{"formula": "3R-WS2", "sg": "R3m", "xc": "rev-vdW-DF2", "unit-cell volume (hexagonal axes, 9 atoms) [Å³]": 161.6, "volume per atom [Å³]": 17.96}
{"formula": "tetragonal ordered AlAs0.2Sb0.8", "sg": "I-4", "xc": "DFT-PBEsol", "conventional cell volume [Å³]": 558.5, "number of atoms in the cell": 20}